Simulation summary

Crystal	Space group	Theory	Result	lab value
Ba12GaSi3S20	Pm	HSE06	largest unsigned sphere-projected magnetic moment among sulfur sites 0.55 Bohr magnetons	-
nickel sulfate	Pnma	HSE06	largest unsigned sphere-projected magnetic moment among nickel sites 1.74 Bohr magnetons	NiSO4 (orthorhombic, Cmcm): ordered moment = 2.1 μB (for Ni, 4.2 K)
CsRbHgF6	P3m1	HSE06	largest unsigned sphere-projected magnetic moment among mercury sites 0.59 Bohr magnetons; largest unsigned sphere-projected magnetic moment among fluorine sites 0.24 Bohr magnetons	-
RbK2Cu2Cl7	I4/mmm	HSE06	largest unsigned sphere-projected magnetic moment among copper sites 0.69 Bohr magnetons	-